r²SCAN predicts that CdPb2STe2 (space group P-3m1, no. 164) has a formation energy of -0.53 eV/atom. r2SCAN+U predicts that Ti2LaLiO6 (space group Pmc21, no. 26) has a formation energy of -3.34 eV/atom.